Simulation summary

BeTe2Zn in Pmc21, orthorhombic / r2SCAN+rVV10 and r2SCAN / mean longitudinal polar phonon: 34 meV
sulvanite-type Cu3Se4Ta / r2SCAN / mean longitudinal polar phonon: 32 meV
MgCdSe2 in P-4m2 / r2SCAN+rVV10 and r2SCAN / mean longitudinal polar phonon: 30 meV
BCuSSe in Cc, monoclinic / r2SCAN / mean longitudinal polar phonon: 56 meV
K2Hg3Ge2S8 in C2 / r2SCAN+rVV10 and r2SCAN / mean longitudinal polar phonon: 22 meV
CdI2-type S2Si / r2SCAN+rVV10 and r2SCAN / mean longitudinal polar phonon: 58 meV
Cu6Se8TaV in P-4m2, tetragonal / r2SCAN / mean longitudinal polar phonon: 26 meV
RhGeSbO6 in P-31c / r2SCAN / mean longitudinal polar phonon: 81 meV
C6CoCs2N6Na in P21/c, monoclinic / r2SCAN / mean longitudinal polar phonon: 16 meV
CdMg2S2Se in Cmc21, orthorhombic / r2SCAN+rVV10 and r2SCAN / mean longitudinal polar phonon: 40 meV
Be4O7Te in F-43m, cubic / r2SCAN / mean longitudinal polar phonon: 112 meV
Be3O4Sr in P-62c, hexagonal / r2SCAN / mean longitudinal polar phonon: 71 meV
La2ThS5 in Pnma / r2SCAN / mean longitudinal polar phonon: 35 meV
CaZnOSe in P63mc / r2SCAN / mean longitudinal polar phonon: 42 meV
Br3CdIn in Pnma, orthorhombic / r2SCAN+rVV10 and r2SCAN / mean longitudinal polar phonon: 15 meV
AlGaMgS4 in Imma, orthorhombic / r2SCAN / mean longitudinal polar phonon: 48 meV
orthorhombic perovskite InO3Pr / r2SCAN / mean longitudinal polar phonon: 59 meV
CsSe3Sn in P-1, triclinic / r2SCAN+rVV10 and r2SCAN / mean longitudinal polar phonon: 17 meV
N2SeZr2 in P63/mmc, hexagonal / r2SCAN / mean longitudinal polar phonon: 61 meV
Ca2GaS5Sc in Cmc21, orthorhombic / r2SCAN / mean longitudinal polar phonon: 37 meV
LaPN2 in C2/c / r2SCAN / mean longitudinal polar phonon: 51 meV
MoS6W2 in P-6m2, hexagonal / r2SCAN+rVV10 and r2SCAN / mean longitudinal polar phonon: 47 meV
O13Rb2Ti6 in C2/m, monoclinic / r2SCAN / mean longitudinal polar phonon: 82 meV
Nd3Sb5O12 in I-43m / r2SCAN / mean longitudinal polar phonon: 49 meV